Calculated properties

Measurements on La2O2(SO4) (C2/c) find a density of 5.56 g/cm³ (directly measured, not X-ray density). When La₂O₂(SO₄) (I4̄2m, no. 121) is calculated with PBE, the density is 4.95 g/cm³ and the cohesive energy is 6.00 eV/atom.
Experimentally, HfSiTe (P4/nmm) has a density of 8.47 g/cm³ (calculated from lattice parameters). We ran HSE06+D3 on HfSiTe (P4/nmm, no. 129) and found that its density is 9.16 g/cm³.
Experiment gives K2Sn2O3 (rhombohedral, R-3m) a density of 3.98 g/cm³. When K₂Sn₂O₃ (I2₁3, no. 199) is calculated with r²SCAN, the density is 4.13 g/cm³, the energy above competing phases is -56 meV/atom and the cohesive energy is 3.98 eV/atom.
When monoclinic FeNbO4 (P2/c) is calculated with r²SCAN+rVV10, the density is 5.41 g/cm³, the energy above competing phases is 49 meV/atom and the cohesive energy is 6.24 eV/atom.
We ran r²SCAN+rVV10 on SrGeTeO₆ (P312, no. 149) and found that its density is 5.31 g/cm³, its energy above competing phases is -54 meV/atom and its cohesive energy is 4.88 eV/atom.
When BaAl₂Si₂ (P3̄m1, no. 164) is calculated with PBE, the density is 3.37 g/cm³, the energy above competing phases is 32 meV/atom, the cohesive energy is 3.86 eV/atom and the states at Fermi level is 0.16 per eV per atom.
When Ho₂CuAuPb₂ (P3m1, no. 156) is calculated with r²SCAN, the density is 11.97 g/cm³ and the states at Fermi level is 0.123 per eV per atom.
In the lab, BaMoO4 (I41/a) shows a density of 4.975 g/cm³ (298 K). When BaMoO₄ (I4₁/amd, no. 141) is calculated with r²SCAN, the density is 4.30 g/cm³, the energy above competing phases is 35 meV/atom and the cohesive energy is 5.90 eV/atom.
When TaRhGe (Pnma, no. 62) is calculated with PBE, the density is 12.69 g/cm³, the energy above competing phases is -73 meV/atom, the cohesive energy is 6.41 eV/atom and the states at Fermi level is 0.20 per eV per atom.
We ran r²SCAN on BeV₄N₅ (R3m, no. 160) and found that its density is 5.64 g/cm³, its energy above competing phases is 51 meV/atom, its cohesive energy is 5.88 eV/atom and its states at Fermi level is 0.28 per eV per atom.
When LuAcS₃ (Pnma, no. 62) is calculated with r²SCAN, the density is 6.49 g/cm³, the energy above competing phases is -42 meV/atom and the cohesive energy is 5.82 eV/atom.
When YBC (Cmcm, no. 63) is calculated with r²SCAN, the density is 4.76 g/cm³, the energy above competing phases is 55 meV/atom, the cohesive energy is 6.53 eV/atom and the states at Fermi level is 0.19 per eV per atom.